Simulation summary

GaAlBi<sub>2</sub> (space group #160) by r²SCAN+rVV10 → C<sub>V</sub> at 50 K 43.2 J/(mol K), C<sub>V</sub> at 100 K 68.8 J/(mol K), C<sub>V</sub> at 200 K 88.8 J/(mol K), C<sub>V</sub> at 298 K 94.4 J/(mol K), C<sub>V</sub> at 600 K 98.4 J/(mol K), C<sub>V</sub> at 1000 K 99.2 J/(mol K)
FeRuP4 (space group P2/m) by DFT (r2SCAN) → C<sub>V</sub> at 50 K 7.2 J/(mol K), C<sub>V</sub> at 100 K 40.8 J/(mol K), C<sub>V</sub> at 200 K 97.8 J/(mol K), C<sub>V</sub> at 298 K 121.8 J/(mol K), C<sub>V</sub> at 600 K 142.2 J/(mol K), C<sub>V</sub> at 1000 K 147.0 J/(mol K)